Simulation summary

Task: estimate the GGA-PBEsol result for Sc6N5 (C2/m).
Answer: phonon-limited resistivity along the most conductive direction at 300 K 15.12 uOhm cm, maximum-to-minimum directional resistivity ratio 1.28, resistivity due to phonon scattering at 77 K, calculated with Ziman's formula 0.51 uOhm cm, phonon-limited temperature coefficient of resistivity α (300 K) 0.519 % per K, Drude relaxation time at 300 K 29.0 fs and unscreened plasma energy ħω_p calculated with the PBEsol functional 3.09 eV